Crystal & Symmetry & Functional & Cell volume V (Z = 1) [Å³] \\
\hline
La5YO9 & P3m1 & PBE & 243.1 \\